Simulation summary

crystal; space group; system; theory; result
Mo2YCsO8; #13; p-type carriers; r2SCAN with spin–orbit coupling; "thermoelectric power (TEP) at 900 K with doping of 1e+18 per cubic centimetre 823 μV K⁻¹; thermoelectric power (TEP) at 900 K with doping of 1e+19 per cubic centimetre 625 μV K⁻¹; thermoelectric power (TEP) at 900 K with doping of 1e+20 per cubic centimetre 426 μV K⁻¹; thermoelectric power (TEP) at 900 K with doping of 1e+21 per cubic centimetre 226 μV K⁻¹"
Sn5PTe4; #44; -; r2SCAN+rVV10; "avg. Bader charge (Sn) 0.70 e; avg. Bader charge (P) -0.95 e; avg. Bader charge (Te) -0.63 e"
InMg2; #71; -; r²SCAN; "In-5s N(EF) per eV per In atom 0.089; In-5p N(EF) per eV per In atom 0.35"
In2Rb2As2O; #12; -; HSE; calculated band gap Eg 1.60 eV